r²SCAN+U predicts that monoclinic Ni$_3$TeO$_8$ (P2) has a mean atomic volume of 9.8 Å³ per atom.
r²SCAN+rVV10 predicts that melt-quenched amorphous Zr$_{0.88}$Y$_{0.12}$O$_x$N$_y$ (N/(N+O) = 0.23) (remark: a learned potential made the glass; this method failed its lab check; its conductivities tend to be low) has a κ at 300 K in the Allen-Feldman model of 1.00 W/m·K and a thermal diffusivity κ/(ρc) at 300 K of 0.414 mm²/s.
r²SCAN shifted to the HSE06 gap gives monoclinic BaLa$_2$TeO$_7$ (P2$_1$/c) a photon energy hν at the 1 per micron onset of direct absorption of 5.33 eV, a calculated E$_{onset}$ − E$_g$ of 0.35 eV, a photon energy hν at the 10 per micron onset of direct absorption of 5.80 eV, a 589 nm absorption coefficient due to k-conserving transitions of 0.00 per μm and an ideal PCE at 0.5 μm absorber thickness (direct transitions only) of 0.0 %.
SevenNet-0 (machine-learned potential) predicts that tetragonal Mn$_4$RhAu$_3$ (I4/mmm) (remark: not the ground state) has a lowest zone-center optical phonon frequency (negative if imaginary) of 15.67 cm⁻¹.
r²SCAN+U gives monoclinic ZnNiF$_5$ (C2/c) an EFG tensor eigenvalue V$_{zz}$ for Zn of 4.34 ×10²¹ V/m², an EFG asymmetry parameter η at the Zn site of 0.03, a Zn quadrupolar coupling magnitude of 12.8 MHz, a maximum zinc nuclear quadrupole resonance (NQR) frequency of 3.84 MHz, an EFG tensor eigenvalue V$_{zz}$ for Ni of -9.52 ×10²¹ V/m² and an EFG asymmetry parameter η at the Ni site of 0.15.
GW (G₀W₀@r²SCAN) gives K3NaW2O8 (P-3m1) a calculated energy gap of 7.13 eV.
r²SCAN + SOC gives n-type conduction in monoclinic CaYAgSe$_3$ (P2$_1$/m) (remark: The undoped crystal's own electrons and holes change the coefficient by 10 μV/K or more up to 10¹⁸ per cm³ at 900 K, and the second set's often at heavier doping and lower temperature too. Those values hang on the gap, and on giving electrons and holes the same relaxation time. r2SCAN usually makes a gap too narrow. HSE06 gives these bands a gap of 1.52 eV) a Seebeck coefficient α for a doping density of 1e+18/cm³ at 600 K of -509 uV/K, a Seebeck coefficient α for a doping density of 1e+19/cm³ at 600 K of -313 uV/K and a Seebeck coefficient α for a doping density of 1e+20/cm³ at 600 K of -136 uV/K.
r2SCAN meta-GGA predicts that cubic Y$_2$Ir$_6$B (Fm$\bar{3}$m) ((001) in-plane biaxial strain of -1%) has a density of 16.33 g cm⁻³, an average nearest-neighbour interatomic distance of 2.281 Å, a shortest B–X distance (X in the first shell) of 2.105 Å, a d$_{max}$ from B to its first coordination shell of 2.132 Å and an ε$_⊥$ (normal to the (001) plane) of 0.872 %.
r2SCAN meta-GGA predicts that cubic HgCd$_3$F$_8$ (Pm$\bar{3}$m) has an EFG tensor eigenvalue V$_{zz}$ for Hg of 0.00 ×10²¹ V/m², an EFG tensor eigenvalue V$_{zz}$ for Cd of -0.84 ×10²¹ V/m², an EFG asymmetry parameter η at the Cd site of 0.00, an EFG tensor eigenvalue V$_{zz}$ for F of 0.58 ×10²¹ V/m² and an EFG asymmetry parameter η at the F site of 0.00.
r2SCAN meta-GGA gives AgZn3Al2 (Pmc21) a mean atoms-in-molecules (AIM) basin volume for Ag of 19.0 Å3, a mean atoms-in-molecules (AIM) basin volume for Zn of 15.7 Å3 and a mean atoms-in-molecules (AIM) basin volume for Al of 13.4 Å3.
PET-OMAD-S (machine-learned potential) gives tetragonal CaTi$_2$Ga$_4$ (I4/mmm) a compression modulus of 80 GPa.
r²SCAN+rVV10 gives tetragonal BaSr$_3$Sb$_2$O (I4mm) an average on-site harmonic force constant for barium of 57 N/m, an average on-site harmonic force constant for strontium of 78 N/m, an average on-site harmonic force constant for antimony of 69 N/m and an average on-site harmonic force constant for oxygen of 83 N/m.
r²SCAN+U gives rhombohedral CoRh$_2$TiO$_6$ (R3) a magnetic moment of 0.30 Bohr magnetons per atom.
r2SCAN meta-GGA gives Nb4WGe3 (I4/mcm) an elastic modulus c$_{11}$ of 380 GPa, an elastic modulus c$_{12}$ of 141 GPa, an elastic modulus c$_{13}$ of 110 GPa, an elastic modulus c$_{33}$ of 368 GPa, an elastic modulus c$_{44}$ of 89.8 GPa and an elastic modulus c$_{66}$ of 122 GPa.
r²SCAN + SOC predicts that tetragonal Cr$_2$Ni$_9$Ge (P4/mmm) has a spin contribution to the magnetization of 0.48 T.
r2SCAN meta-GGA gives triclinic Ba(AsF$_6$)F (P$\bar{1}$) an average electron effective mass of 1.00 m₀.